{"compound": "Ca3Co8GaGe7KSr", "space_group": "I4mm", "method": "r²SCAN+rVV10", "bulk modulus B0 [GPa]": 40}
{"compound": "CaGe2S3", "space_group": "I4/mmm", "system": "fixed CaSn2S3 cell", "method": "GLLB-SC", "harmonic mean of the directional hole effective masses [m₀]": 0.238}
{"compound": "NNb4Ni2", "space_group": "Fd-3m", "method": "r2SCAN", "ratio of absorption cross-section to particle volume for a small sphere suspended in water at wavelengths of 400 to 700 nm [μm²/μm³]": 10, "ratio of absorption cross-section to particle volume for a small sphere suspended in water at wavelengths of 700 to 1350 nm [μm²/μm³]": 3.8}
{"compound": "Y3FeO6", "space_group": "Cmc21", "method": "r²SCAN+U", "mean vibrational wavenumber of the Y sublattice [cm^-1]": 192, "mean vibrational wavenumber of the Fe sublattice [cm^-1]": 277, "mean vibrational wavenumber of the O sublattice [cm^-1]": 414}
{"compound": "PbMg12Zn11Se24", "space_group": "Pm", "method": "HSEsol", "ΔHf [eV/atom]": -1.09}
{"compound": "Al2CaF2O8Sr5", "space_group": "Fmm2", "system": "point defect Li(Sr), 8d: 0.17, 0, 0.34", "method": "r²SCAN with HSE06 band edges", "remark": "further charges may be stable", "E(0/-) - E_VBM [eV]": 1.16, "E_CBM - E(0/-) [eV]": 4.84}
{"compound": "C14H12ClIN2O4", "space_group": "P-1", "method": "r²SCAN+rVV10", "convex hull distance ΔE_hull [meV/atom]": 316, "crystal binding energy relative to isolated atoms [eV/atom]": 4.90, "mass density [g/cm³]": 1.95, "formation energy E_f calculated with spin–orbit coupling (SOC) [eV/atom]": -0.207}
{"compound": "AlAsCdSe", "space_group": "R3m", "system": "point defect V(Se), under the most favorable growth conditions for the defect", "method": "r²SCAN+rVV10 with HSE06 band edges", "E_f(q = +2, EF = E_VBM) [eV]": 0.32, "E_f(q = +1, EF = E_VBM) [eV]": 1.01, "E_f(q = 0, EF = E_VBM) [eV]": 1.11, "E_f(q = -1, EF = E_VBM) [eV]": 3.15, "E_f(q = -2, EF = E_VBM) [eV]": 5.22}
{"compound": "ordered LaGa0.5Al1.5", "space_group": "Pmm2", "method": "r2SCAN", "remark": "metallic, and in good metals electrons carry most of the heat", "electronic thermal conductivity κe at room temperature estimated using the Wiedemann-Franz law [W/(m K)]": 17, "ratio of bulk modulus to shear modulus": 1.28, "vl [km/s]": 5.36, "S-wave velocity VS [km/s]": 3.31, "mean sound velocity vm [km/s]": 3.65, "Debye characteristic temperature [K]": 371, "amorphous limit of the lattice thermal conductivity [W/(m K)]": 0.77}
{"compound": "FeSi-type RuSi", "space_group": "P213", "method": "r²SCAN+rVV10", "cell volume per atom [Å^3/atom]": 12.9}
{"compound": "Cu2Se2SiTe2Zn", "space_group": "Fmm2", "method": "PBEsol", "cell volume per atom [Å^3/atom]": 23.4}
{"compound": "B3InN3P", "space_group": "R3m", "method": "r2SCAN", "harmonic mean of the directional hole effective masses [m₀]": 0.364}
{"compound": "NiSi2Zr", "space_group": "Immm", "method": "r2SCAN", "real part of the dielectric constant at a wavelength of 633 nm": 6.5, "imaginary part of the relative permittivity at 633 nm": 20}
{"compound": "Zr3Al3C", "space_group": "Fd-3m", "method": "r2SCAN", "total magnetic moment per atom [μ_B/atom]": 0.00}
{"compound": "disodium phosphate (Na2HPO4)", "space_group": "P21/c", "system": "valence-band holes", "method": "r²SCAN + spin-orbit coupling", "remark": "The holes are so heavy that they may hop rather than move in bands, which the calculation assumes", "thermopower at room temperature for a doping level of 1e+18 cm⁻³ [μV/K]": 793, "thermopower at room temperature for a doping level of 1e+19 cm⁻³ [μV/K]": 595, "thermopower at room temperature for a doping level of 1e+20 cm⁻³ [μV/K]": 397, "thermopower at room temperature for a doping level of 1e+21 cm⁻³ [μV/K]": 202}
{"compound": "Cu3Ni(OH)6Cl2", "space_group": "R-3m", "system": "at 300 K", "method": "r²SCAN+U", "lattice component of thermal conductivity (κl) [W/(m K)]": 7.6, "monoisotopic lattice thermal conductivity [W/(m K)]": 7.7, "lattice thermal conductivity at a grain size of 100 nm [W/(m K)]": 4.9, "lattice component of thermal diffusivity [mm²/s]": 3.1, "volumetric heat capacity at constant volume [MJ/(m³ K)]": 2.47}